Calculated properties

gallium(III) nitride (GaN), +1.6% biaxial strain in the (11-20) plane, other dimensions held | DFT (PBEsol) (remark: doubtful) | average in-plane stress (tensile positive): 6.641 GPa